DFT results

Experimentally, unstrained Si3N4 (β, P63/m) has a static permittivity of 7.9 (ceramic, 298 K).
Q: What does PBEsol give for β-silicon nitride (P6_3/m) (under biaxial strain of -0.8% in the (0001) plane)?
A: The εs is 8.2.

Task: estimate the PBE result for vacancy-ordered double perovskite cesium hexachlorostannate (Fm-3m).
Answer: εs 6.5

Task: estimate the PBE result for GaLi3SrTe4 (P-43m) (remark: doubtful).
Answer: εs 10.4

Experiment gives SnO2 (P42/mnm) a static permittivity of 9 (ceramic).
Task: estimate the PBE result for anatase-type tin dioxide (I4_1/amd).
Answer: εs 10.0